Computed values

DFT-LDA run on wurtzite GaAs in P63mc finished: cell volume = 87.85 Å³, number of formula units Z = 2